Q: What does PET-OMAD-S (machine-learned potential) give for trigonal Pb<sub>2</sub>MgS<sub>2</sub>Se (space group P-3m1)?
A: The unit cell volume is 141.9 Å³ and the number of atoms in the cell is 6.

Task: estimate the DFT-r2SCAN result for hexagonal Hf<sub>5</sub>Al (space group P-62m).
Answer: cell volume (Z = 1) 126.3 Å³

Q: What does DFT-HSE06 give for rhombohedral Hf<sub>3</sub>Nb<sub>3</sub>Au<sub>2</sub> (space group R32)?
A: The unit cell volume (hexagonal axes) is 453.0 Å³, the number of atoms in the cell is 24 and the volume per atom is 18.87 Å³.

Task: estimate the DFT-PBE result for rhombohedral NbSiC<sub>2</sub> (space group R3m).
Answer: unit-cell volume (hexagonal axes) 148.8 Å³ and number of atoms in the cell 12

Task: estimate the SOGGA result for delafossite CuAlO2 (space group R-3m).
Answer: volume of the unit cell (hexagonal axes) 118.4 Å³ and number of formula units Z 3

Task: estimate the r2SCAN+rVV10 result for monoclinic K<sub>2</sub>Zr<sub>2</sub>S<sub>5</sub> (space group C2/m).
Answer: unit cell volume (Z = 4) 955.1 Å³

Task: estimate the DFT-PBE result for cubic CrPt<sub>6</sub>Ga (space group Fm-3m).
Answer: conventional cell volume (32 atoms) 484.8 Å³

Task: estimate the DFT-r2SCAN result for hexagonal CaEu (space group P-6m2).
Answer: volume of the conventional unit cell 87.76 Å³, number of formula units Z 1 and volume per atom 43.88 Å³

Task: estimate the DFT (LDA) result for Li2BaSnTe4 (space group I-42m).
Answer: volume of the unit cell 497.0 Å³ and number of formula units Z 2

Q: What does DFT-r2SCAN give for orthorhombic Pd<sub>2</sub>Ga (space group Pnma)?
A: The cell volume V (12 atoms) is 175.2 Å³.

Q: What does DFT-r2SCAN give for tetragonal La<sub>2</sub>MgSn<sub>2</sub> (space group P4/mbm)?
A: The conventional cell volume (10 atoms) is 303.6 Å³.

Q: What does SevenNet-l3i5 (machine-learned potential) give for Ru2VO6 (space group P42/mnm)?
A: The unit cell volume is 191.9 Å³ and the number of atoms in the cell is 18.

Task: estimate the r2SCAN+rVV10 result for trigonal Ge<sub>9</sub>Se<sub>2</sub> (space group P-3m1).
Answer: unit cell volume 257.4 Å³, number of atoms in the cell 11 and volume per atom 23.40 Å³

Task: estimate the DFT-r2SCAN result for monoclinic NiZn<sub>2</sub>Al (space group P2/m).
Answer: volume of the conventional unit cell 1046 Å³ and number of formula units Z 20

Task: estimate the DFT-PBEsol result for trigonal TaWMo<sub>3</sub>P<sub>5</sub> (space group P3m1).
Answer: cell volume V 143.9 Å³ and number of atoms in the cell 10

Task: estimate the DFT-r2SCAN result for orthorhombic Ca<sub>2</sub>Ni<sub>3</sub> (space group Immm).
Answer: volume of the unit cell 177.1 Å³ and number of atoms in the cell 10

Q: What does r2SCAN+SOC give for orthorhombic Hf<sub>2</sub>ZrIn<sub>3</sub> (space group Cmmm)?
A: The conventional cell volume (12 atoms) is 258.1 Å³.

Q: What does DFT-r2SCAN give for EuSiF6 (space group P42/mcm)?
A: The conventional cell volume (Z = 2) is 201.6 Å³ and the volume per atom is 12.60 Å³.

Q: What does WC give for tetragonal PbCu<sub>2</sub>O<sub>2</sub> (space group I4<sub>1</sub>/amd)?
A: The cell volume V is 293.7 Å³ and the number of atoms in the cell is 20.

Q: What does DFT-PBEsol give for V2CuNi5 (space group Cmmm) (remark: doubtful: it relaxed to a cell whose proportions differ from the given one's by over 8%)?
A: The volume of the unit cell (16 atoms) is 174.5 Å³.

Task: estimate the DFT-r2SCAN result for monoclinic Ni<sub>3</sub>Ge<sub>4</sub> (space group C2/m).
Answer: volume of the conventional unit cell (14 atoms) 196.4 Å³

Task: estimate the MACE-MPA-0 (machine-learned potential) result for W2RuAl5 (space group P4/mmm).
Answer: cell volume V 118.4 Å³ and number of atoms in the cell 8

Task: estimate the DFT-r2SCAN result for niobium gallium carbide MAX phase.
Answer: volume of the unit cell 115.5 Å³ and number of atoms in the cell 8

Task: estimate the r2SCAN+rVV10 result for orthorhombic NiZn<sub>5</sub> (space group Amm2).
Answer: unit cell volume 154.3 Å³ and number of atoms in the cell 12